| Compound | Symmetry | Case | Method | Total magnetic moment per atom [μ_B/atom] |
|---|---|---|---|---|
| Ba2TiAs2 | No. 72 | - | r²SCAN+rVV10 | 0.0 |
| LaCe3Ni4Bi4 | P-43m | - | PBEsol+SOC | 0.2 |
| NaCl-type tin monophosphide | - | - | r2SCAN | 0.0 |
| Fe6CoNi | No. 166 | - | r2SCAN | 2.4 |
| C16H14CoN4O2S2 | No. 2 | - | r²SCAN+rVV10 | 0.0 |
| Ca5Y3Te8 | P4/mmm | - | r²SCAN+rVV10 | 0.0 |
| Ni2GaS3 | No. 9 | - | r2SCAN | 0.0 |
| Sr2CuN2O8 | No. 12 | - | optPBE-vdW | 0.1 |
| Sr2Cu2US5 | No. 12 | - | r2SCAN | 0.2 |
| TlSr3NiO6 | No. 15 | - | r²SCAN+U | 0.1 |
| V2Se3 | No. 2 | - | r2SCAN | 0.8 |
| FeRh5Ga2 | No. 139 | - | r2SCAN | 0.6 |
| Na4InNp3S8 | No. 166 | - | r2SCAN | 0.7 |
| CrF3 | Fd-3m | - | r²SCAN+U | 0.0 |
| V7W2Mo2 | C2/m | - | r2SCAN | 0.1 |
| BaMnPF | P4/nmm | (100) surface, 7.9 Å film | mBEEF | 1.0 |